DFT results

Q: What does r²SCAN give for rhombohedral KLuTe2 in No. 166?
A: The V/N is 34 Å³/atom.

Q: What does r²SCAN give for LaFeC in P42/mmc?
A: The V/N is 18 Å³/atom.